Simulation summary

According to HSEsol, CaAg$_4$SnTe$_4$ (P2/m) has a cell volume of 266.3 Å³ and a number of atoms in the cell of 10.

At the PBEsol level, InAlP$_2$ (P3m1) shows a cell volume (12 atoms) of 273.8 Å³.

According to rVV10, Sr$_2$Pd$_4$As$_3$Pb (P-4m2) has a cell volume (10 atoms) of 222.1 Å³.

According to LDA, Sr2AuO2I (R-3m) has a cell volume (hexagonal axes) of 416.8 Å³ and a number of formula units Z of 3.

According to r2SCAN+U, Tl2MoF5 (C2/c) has a cell volume (32 atoms) of 578.6 Å³.

According to LDA, TiNb$_2$N$_3$ (P-3m1) has a cell volume (Z = 1) of 60.60 Å³.

According to r2SCAN, Cs$_{35}$Au$_{36}$ (Pmm2) has a cell volume (71 atoms) of 2829 Å³ and a volume per atom of 39.84 Å³.

At the r2SCAN+rVV10 level, Be$_{11}$B$_2$C$_5$ (P3m1) shows a cell volume (18 atoms) of 121.0 Å³ and a volume per atom of 6.720 Å³.